First-principles data

Task: estimate the SevenNet-l3i5 (machine-learned potential) result for wurtzite aluminium nitride.
Answer: cell volume (Z = 2) 42.51 Å³

Q: What does r2SCAN+U give for NiAl2O3(O2) (C2/c, monoclinic)?
A: The unit cell volume is 285.1 Å³ and the number of atoms in the cell is 32.

Task: estimate the r2SCAN+U result for Ba2PrUO6 (I4/m, tetragonal).
Answer: cell volume (Z = 2) 349.8 Å³

Task: estimate the DFT (PBE) result for ZrTi (C2/m, monoclinic).
Answer: volume of the conventional unit cell (8 atoms) 163.2 Å³

Task: estimate the PET-OMat-S (machine-learned potential) result for V3Cr3Ge2 (R32).
Answer: unit cell volume (hexagonal axes, 24 atoms) 304.4 Å³

Q: What does SevenNet-0 (machine-learned potential) give for AuPd4NiSn2 (Amm2, orthorhombic)?
A: The unit cell volume is 263.8 Å³, the number of formula units Z is 2 and the volume per atom is 16.49 Å³.

Task: estimate the r2SCAN-L result for CuPSe (Pmn21, orthorhombic).
Answer: cell volume V 107.8 Å³, number of atoms in the cell 6 and volume per atom 17.96 Å³

Task: estimate the DFT (PBEsol) result for chalcopyrite copper gallium disulfide.
Answer: conventional cell volume (Z = 4) 292.3 Å³

Q: What does r2SCAN meta-GGA give for Al2Ni3As (R-3m)?
A: The volume of the conventional unit cell (hexagonal axes, Z = 3) is 225.7 Å³.

Task: estimate the r2SCAN+rVV10 result for TlTaO2I2 (Amm2, orthorhombic).
Answer: volume of the unit cell 303.5 Å³, number of formula units Z 2 and volume per atom 25.29 Å³

Q: What does GFN1-xTB (tight binding) give for Cu (copper) (Fm-3m, cubic)?
A: The conventional cell volume (4 atoms) is 55.92 Å³.

Q: What does DFT (PBEsol) give for ErTaO4 (erbium orthotantalate) (I-4m2, tetragonal)?
A: The unit cell volume (12 atoms) is 173.5 Å³.